Cu2LaGeSi (I4mm), Al at the Si position (AlSi), 1 in 5 | DFT-HSE06 | substitution energy: 0.47 eV
thallium magnesium mercury chloride (Tl2MgHgCl6) (P21/c) | r2SCAN+rVV10 | electrons per atom (filled shells, Tl 6s): 2.0 | band centre from the valence band top (filled shells, Tl 6s): -2.69 eV | electrons per atom (filled shells, Tl 6p): 0.7 | electrons per atom (filled shells, Hg 5d): 10 | band centre from the valence band top (filled shells, Hg 5d): -5.52 eV | electrons per atom (filled shells, Cl 3p): 5.6
intermetallic Ca2Pd3PtSn4 (P-4m2) | DFT-r2SCAN | electrons per atom (filled shells, Sn 5p): 3.0 | band centre from the Fermi level (filled shells, Sn 5p): -3.08 eV
Al2GeO5 (Cmcm) | DFT-r2SCAN | distance to the next valence band: 0.00 eV
rubidium potassium lead oxide (RbKPbO3) (C2/c) | r2SCAN shifted to the HSE06 gap | refractive index at long wavelengths: 1.85 | electronic permittivity: 3.42 | refractive index at 589 nm: 1.92 | birefringence at long wavelengths: 0.132 | birefringence at 589 nm: 0.151 | Abbe number: 13
intermetallic Lu4Co2Sn5 (C2/m) | DFT-r2SCAN | volume: 22.1 Å³ per atom
intermetallic Sr2Zn3Al4Sn (P-4m2) | DFT-r2SCAN | interband ε2 (0.5 eV): 45 | interband ε2 (0.75 eV): 30 | interband ε2 (1 eV): 20 | interband ε2 (1.25 eV): 20 | interband ε2 (1.5 eV): 19 | interband ε2 (2 eV): 29
intermetallic CaLa3Rh8 (R3m) | DFT-r2SCAN | states at the Fermi level: 0.61 per eV per atom